{"compound": "BaB5O7F3", "space_group": "Cmc21, orthorhombic", "method": "DFT (r2SCAN)", "remark": "signs depend on the cell's orientation", "piezoelectric matrix element e15 (stress-charge form) [C/m2]": 0.03, "piezoelectric matrix element e24 (stress-charge form) [C/m2]": 0.06, "piezoelectric matrix element e31 (stress-charge form) [C/m2]": -0.04, "piezoelectric matrix element e32 (stress-charge form) [C/m2]": 0.23, "piezoelectric matrix element e33 (stress-charge form) [C/m2]": 0.32}